[HISS] MnRe5Cd2Ge4 (Cmmm, orthorhombic) (remark: not the ground state): volume of the conventional unit cell = 427.3 Å³, number of formula units Z = 2
[GGA-PBE] gamma-VH2 (Fm-3m, cubic): volume of the unit cell (Z = 4) = 74.76 Å³, volume per atom = 6.230 Å³
[EAM (force field)] Ni3Pt (P-6m2): unit cell volume = 46.86 Å³, number of formula units Z = 1
[r²SCAN] SrPd3Cu2 (P6/mmm, hexagonal): conventional cell volume (6 atoms) = 104.9 Å³, volume per atom = 17.49 Å³